Computed values

Formula	Symmetry	System	Theory	Result
Ti2Pt2InSb	I-42d, #122	In_Ti (q = 0) center, 24-atom supercell	PBEsol+DMFT	largest lasting moment of a d shell in the paramagnet 0.163 μB; largest instantaneous moment of a d shell 1.608 μB
VMnCo4Ga2	R3m, #160	R3m configuration, 75% heteroatomic pairs	PET-OMat-S (machine-learned potential)	formation energy -0.26 eV per atom
YAg3P2S8	C2/c	(100) surface, ending in S over Ag, S and S, from the bulk band edges	HSE06	surface ionization energy 6.49 eV
Cr(SO4)2Br	C2/m, #12	-	r2SCAN+U+rVV10	electrons per atom (filled shells, O 2p) 4.8; band centre from the Fermi level (filled shells, O 2p) -3.62 eV